First-principles data

| formula | symmetry | theory | result |
|---|---|---|---|
| Ru2MoV3 | P4/mmm, #123 | r²SCAN | saturation magnetisation μ_0M_s 0.096 T; spin polarization P at the Fermi energy 52 % |
| C16H4N4Cl4 | P-1, #2 | HSE | computed VBM–CBM gap 2.25 eV |